First-principles data

monoclinic LiH5C3O4 (P21/c); r2SCAN+rVV10, harmonic; lowest optical phonon at Γ (negative if imaginary) by r2SCAN: -48 cm⁻¹; highest phonon at Γ without the LO shift by r2SCAN: 3135 cm⁻¹; lowest phonon among the waves that double the cell (negative if imaginary) by r2SCAN: -42 cm⁻¹; most imaginary phonon (negative, or 0 if there is none) by r2SCAN: -48 cm⁻¹; top of the phonon spectrum by r2SCAN: 3232 cm⁻¹
KRh6B4 (P6/mmm), at: M; r2SCAN, harmonic; lowest optical phonon at Γ (negative if imaginary) by r2SCAN: -70 cm⁻¹; highest phonon at Γ without the LO shift by r2SCAN: 705 cm⁻¹; lowest phonon among the waves that double the cell (negative if imaginary) by r2SCAN: -84 cm⁻¹; most imaginary phonon (negative, or 0 if there is none) by r2SCAN: -84 cm⁻¹; top of the phonon spectrum by r2SCAN: 705 cm⁻¹; lowest phonon at M (negative if imaginary) by r2SCAN: -84 cm⁻¹